Au3In [I4/mmm] was studied in PBEsol, where its unit cell volume (Z = 2) equals 144.2 Å³. CaRu₂GeP [#42] was studied in HSE06, where its unit cell volume (20 atoms) equals 335.5 Å³. Within MACE-MPA-0 (machine-learned potential), Y4BiSbS4 [P4/mmm] is found to have a unit-cell volume (Z = 1) of 274.9 Å³. Ir3Te8 [R-3] was studied in r²SCAN, where its unit cell volume (hexagonal axes) equals 823.7 Å³, its number of atoms in the cell equals 33 and its volume per atom equals 24.96 Å³. PtSSe [P3m1] was studied in BEEF-vdW (remark: doubtful: it relaxed to a cell whose proportions differ from the given one's by over 8%), where its unit cell volume (12 atoms) equals 277.1 Å³. ScB₆As₇ [#146] was studied in r²SCAN, where its unit cell volume (hexagonal axes, 42 atoms) equals 648.2 Å³ and its volume per atom equals 15.43 Å³. Within SevenNet-0 (machine-learned potential), MnRh2Pd6 [C2/m] (remark: not the ground state) is found to have a conventional cell volume of 269.4 Å³, a number of formula units Z of 2 and a volume per atom of 14.97 Å³. the Ta-W-Ru-Co compound TaWRu₃Co₃ [#99] was studied in PBEsol, where its cell volume (8 atoms) equals 102.4 Å³ and its volume per atom equals 12.81 Å³. BiAlO2S [P4mm] was studied in PBEsol, where its unit cell volume equals 75.87 Å³ and its number of formula units Z equals 1. Within r²SCAN+rVV10, Ba₂Pt₂SnSbGe₄ [#38] is found to have a unit cell volume (Z = 2) of 465.2 Å³. GaAl4P4Sb [R3m] was studied in PET-OMAD-S (machine-learned potential), where its volume of the unit cell (hexagonal axes) equals 656.4 Å³, its number of atoms in the cell equals 30 and its volume per atom equals 21.88 Å³. ordered W₀.₇₅Mo₀.₂₅B [#25] was studied in r²SCAN, where its unit cell volume equals 82.64 Å³, its number of atoms in the cell equals 8 and its volume per atom equals 10.33 Å³. Within r²SCAN, the Mg-Sc-Ag compound Mg₂ScAg₃ [#123] is found to have a conventional cell volume of 112.2 Å³, a number of formula units Z of 1 and a volume per atom of 18.70 Å³. CuCd(AsO₄)(OH) [#62] was studied in r²SCAN, where its unit-cell volume (Z = 4) equals 396.0 Å³ and its volume per atom equals 11.00 Å³. ZrV4Hf [F-43m] was studied in PBEsol, where its unit cell volume (24 atoms) equals 378.8 Å³ and its volume per atom equals 15.78 Å³. the Co-Pt compound Co₂Pt₇ [#69] was studied in PBEsol, where its volume of the unit cell equals 510.5 Å³ and its number of formula units Z equals 4.